Calculated properties

Compound & Space group & Functional & Remark & Result \\
\hline
SrMgSi & Pnma & r2SCAN with spin–orbit coupling & The undoped crystal's own electrons and holes change the coefficient by 10 μV/K or more up to 10¹⁸ per cm³ at 300 K, up to 10¹⁹ at 600 K and up to 10²⁰ at 900 K, and the second set's often at heavier doping and lower temperature too. Those values, of which some even have their sign reversed, hang on the gap, and on giving electrons and holes the same relaxation time. r2SCAN usually makes a gap too narrow. HSE06 gives these bands a gap of 0.35 eV & undoped conductivity σ along lattice vector a divided by scattering time τ at room temperature 0.014 ×10¹⁸ per Ω m s; undoped conductivity σ along lattice vector a divided by scattering time τ at 600 K 0.34 ×10¹⁸ per Ω m s; undoped conductivity σ along lattice vector a divided by scattering time τ at 900 K 1.4 ×10¹⁸ per Ω m s; intrinsic σ/τ along b at room temperature 0.034 ×10¹⁸ per Ω m s; intrinsic σ/τ along b at 600 K 0.96 ×10¹⁸ per Ω m s; intrinsic σ/τ along b at 900 K 3.7 ×10¹⁸ per Ω m s \\
GdIBr & Pm & r2SCAN+rVV10 shifted to the HSE06 gap & - & theoretical energy difference ΔE (absorption onset minus band gap) 0.01 eV; E$_{onset}$ (direct absorption, α = 10/μm) 1.28 eV; direct-transition absorption coefficient α(589 nm) 15 per μm; photovoltaic efficiency limit of a 0.5 μm film from direct optical transitions 33.0 % \\
C$_{14}$H$_{10}$Cl$_{2}$N$_{4}$ & C2/c & r2SCAN+rVV10 & - & formation energy from the elements 0.0 eV atom⁻¹ \\
FeB-type hafnium monosilicide & Pnma & PBEsol with spin–orbit coupling & - & intraband plasma frequency Ω$_{p}$ 2.4 eV; root mean square electron velocity on the Fermi surface 0.45 ×10⁶ m/s; Allen–Dynes logarithmically averaged phonon energy 21 meV; α²F(ω)/ω-weighted RMS phonon energy 28 meV; λ⟨(ħω)²⟩ 100 meV²; phonon energy at which the cumulative electron-phonon coupling λ(ω) reaches half its total 17 meV \\